Calculated properties

Task: estimate the r²SCAN+U+rVV10 result for Na2Mn3I2Cl6 (R-3m).
Answer: electron effective mass m* 2.30 m0

Task: estimate the DFT-r2SCAN result for NaTl2F7 (R-3m).
Answer: electron effective mass m* 0.50 m0

Q: What does r²SCAN+rVV10 give for sulfuric acid monohydrate (P2₁2₁2₁)?
A: The electron effective mass m* is 0.52 m0.

Q: What does DFT-PBEsol give for Mg2SeS (Pmc21)?
A: The electron effective mass m* is 0.22 m0.